formula & theory & remark & ε(0) \\
\hline
amorphous aluminum silicon oxynitride (Al0.6Si0.4O1.457N0.162) & DFT-r2SCAN & a learned potential made the glass & 7.408 \\
amorphous lanthanum hafnium aluminum magnesium oxynitride (La0.48Hf0.25Al0.17Mg0.1O0.977N0.399) & DFT-r2SCAN & a learned potential made the glass & 21.658 \\
a-Ta0.43Si0.25Zr0.19Al0.13Ox & DFT-r2SCAN & a learned potential made the glass & 12.215 \\
amorphous Ge20Se73S7 & DFT-r2SCAN & a learned potential made the glass & 7.191 \\